Compound  Symmetry  Theory  Remark  Result
NaBiO₂  C2/c  PBE+D4  -  unit cell volume (16 atoms) 247.0 Å³
Ta₃NbW₂Ag₂  Pmm2  r2SCAN+rVV10  -  unit cell volume 137.1 Å³; number of atoms in the cell 8
MgZn₂C₃N₆  C2/m  PBEsol  -  unit cell volume 254.5 Å³; number of atoms in the cell 24
U3TiGe5  P63/mcm  r2SCAN  -  unit cell volume 365.4 Å³; number of atoms in the cell 18
Hf3ZrTi2N6  C2/m  PBEsol  -  unit cell volume 259.9 Å³; number of formula units Z 2; volume per atom 10.83 Å³
B2 PdCu  Pm3̄m  LDA  -  unit cell volume 25.14 Å³; number of formula units Z 1
tetrataenite (NiFe)  -  HISS  doubtful: the cell isn't fully relaxed  unit cell volume 24.81 Å³; number of formula units Z 1
ScYO3  P3m1  BLYP  -  unit cell volume 65.23 Å³; number of formula units Z 1
Sb2SSeTe  Cm  HSE06+D3  -  unit cell volume (30 atoms) 850.0 Å³; volume per atom 28.33 Å³
Ti₅VSb₂  P4̄m2  r2SCAN  -  unit cell volume 138.5 Å³; number of formula units Z 1
Ti₃Po₂O₁₀  Pbcn  r2SCAN  -  unit cell volume 709.2 Å³; number of atoms in the cell 60
Mn₂Fe₂N  P4/mmm  r2SCAN  -  unit cell volume (Z = 1) 57.40 Å³
Tl₂MnBr₅  P3  r2SCAN+U+rVV10  -  unit cell volume (16 atoms) 560.3 Å³; volume per atom 35.02 Å³
VCoSi  Pnma  PBEsol  -  unit cell volume 140.1 Å³; number of formula units Z 4
LiMnGe2O6  C222  PBE+U  -  unit cell volume (Z = 2) 304.2 Å³; volume per atom 15.21 Å³
CrMn₂Br₆  C2/m  r2SCAN+rVV10  -  unit cell volume 478.1 Å³; number of atoms in the cell 18
FeO2  Fd-3m  PET-OMat-S (machine-learned potential)  -  unit cell volume (48 atoms) 603.1 Å³; volume per atom 12.56 Å³
Ba₈AlRh₇F₄₀  P1̄  r2SCAN  -  unit cell volume 791.8 Å³; number of formula units Z 1
Sc₂Ti₁₃Re₄Os₂B₁₈  Cmmm  PBEsol  -  unit cell volume 820.6 Å³; number of formula units Z 2; volume per atom 10.52 Å³
Lu2InC  P63/mmc  r2SCAN  -  unit cell volume (8 atoms) 167.5 Å³
Ta₆Zn₇  R3̄m  r2SCAN  -  unit cell volume (hexagonal axes, 39 atoms) 595.1 Å³
GeBi₂Se₂Te₂  I4̄m2  r2SCAN  -  unit cell volume 421.2 Å³; number of formula units Z 2; volume per atom 30.09 Å³
FrAgSnCl₂F₄  C2  HSE06  -  unit cell volume (Z = 2) 480.5 Å³; volume per atom 26.69 Å³
La₃ZnO  Cmcm  r2SCAN+rVV10  -  unit cell volume 494.8 Å³; number of atoms in the cell 20
PdGeS  P2₁3  r2SCAN+rVV10  -  unit cell volume 204.8 Å³; number of atoms in the cell 12; volume per atom 17.07 Å³
Pb₂GeS₂Se  P3m1  PBE  -  unit cell volume (6 atoms) 155.4 Å³
C8H18N2Te4  C2/m  r2SCAN+D3(BJ)  -  unit cell volume 907.0 Å³; number of formula units Z 2
NaCaCeBr₆  P3̄1c  r2SCAN+U  -  unit cell volume 618.7 Å³; number of formula units Z 2
Sr2CdWO6  P21/c  HSE06  -  unit cell volume (20 atoms) 272.8 Å³
Ba2CaO3  Fddd  r2SCAN  -  unit cell volume (Z = 16) 1791 Å³
fluorite-type lanthanum dihydride  Fm3̄m  PBEsol  -  unit cell volume (Z = 4) 174.8 Å³
Sn₇S₂Se₅  R3̄m  PBE  -  unit cell volume (hexagonal axes) 1133 Å³; number of formula units Z 3